Simulation summary

Calculations on Y3ScO (Pm-3m) with optB86b-vdW yield a unit cell volume (5 atoms) of 112.4 Å³.

Calculations on BiSb3Y4 (Cmmm) with PBEsol yield a unit-cell volume (16 atoms) of 464.7 Å³.

Calculations on Cl2HK3 (P-3m1) with LDA yield a unit cell volume of 153.3 Å³ and a number of atoms in the cell of 6.

With LDA, we obtain for Cd6S3Se2Te (P31m) a unit-cell volume of 322.1 Å³ and a number of atoms in the cell of 12.

Calculations on ILiMgSe (R3m) with PBEsol+D3 yield a conventional cell volume (hexagonal axes, 12 atoms) of 328.4 Å³ and a volume per atom of 27.36 Å³.

Calculations on BaCdAlF7 (P21/c) with r2SCAN yield a unit cell volume (Z = 4) of 534.8 Å³.

With r2SCAN, we obtain for Cl5Cs2Ni (P4/mmm) a volume of the conventional unit cell (8 atoms) of 260.2 Å³.

Calculations on K2Li2SeTe (P4mm) with r2SCAN yield a unit cell volume of 163.0 Å³, a number of formula units Z of 1 and a volume per atom of 27.17 Å³.